[r2SCAN] Cs2BiH in Pnma: total spin moment per formula unit = 0.00 μB
[PBEsol] Sc27WIn6Al20 in Pm-3m: total spin moment per formula unit = 0.00 μB
[r2SCAN] PdO2 (palladium(IV) oxide) in P6_3mc: total spin moment per formula unit = 0.00 μB
[HSE06] Zr3SnO8 in P-4m2: total spin moment per formula unit = 0.00 μB